DFT results

Crystal; Space group; Method; Result
In₃Ga₅Se₄S₄; Pm; r2SCAN meta-GGA; CBM effective mass 0.21 m_e
Zr₂RuHg; P4/mmm; DFT-LDA; minimum optical phonon frequency ω_min at the Γ point (imaginary modes negative) 91.63 cm^-1
Rb₄NaH₅; R-3m; r2SCAN meta-GGA; "minimum optical phonon frequency ω_min at the Γ point (imaginary modes negative) 33.58 cm^-1; relative permittivity εr (electronic contribution, averaged over directions) 2.727; mean long-wavelength refractive index 1.651; extraordinary minus ordinary refractive index 0.001"
AuBS2; C2/c; r²SCAN + spin-orbit coupling; intrinsic carrier concentration ni at T = 900 K 1.6e+16 cm^-3
CsMg₂Cd₂As₃; Pmmm; HSE12; calculated energy band gap 1.56 eV
Ag₃Se₂; P-42₁m; r2SCAN meta-GGA; Se local moment 0.12 μ_B
CeZr₂MoO₈; Cmmm; r²SCAN+U; "Mo quadrupolar coupling constant CQ (absolute value) 9.38 MHz; highest pure quadrupole resonance frequency of molybdenum 2.81 MHz"
ScPdZn; Cmcm; r2SCAN meta-GGA; N(EF) 0.53 per eV per atom